We ran r2SCAN meta-GGA on La2Ir4Sn3Sb (P-4m2) and found that its electron occupation of the 5d subshell per lanthanum atom is 2.1, its DOS-weighted average of E − E<sub>F</sub> over occupied La 5d states is -2.60 eV, its electron occupation of the 4f subshell per lanthanum atom is 0.2, its DOS-weighted average of E − E<sub>F</sub> over occupied La 4f states is -1.79 eV, its electron occupation of the 5d subshell per iridium atom is 8.2 and its DOS-weighted average of E − E<sub>F</sub> over occupied Ir 5d states is -2.72 eV.
We ran r2SCAN+rVV10 on Pr<sub>3</sub>AlN (No. 221) and found that its electron occupation of the 5d subshell per praseodymium atom is 1.9, its DOS-weighted average of E − E<sub>F</sub> over occupied Pr 5d states is -1.80 eV, its electron occupation of the 3p subshell per aluminum atom is 2.4, its DOS-weighted average of E − E<sub>F</sub> over occupied Al 3p states is -1.22 eV, its electron occupation of the 2p subshell per nitrogen atom is 4.0 and its DOS-weighted average of E − E<sub>F</sub> over occupied N 2p states is -3.04 eV.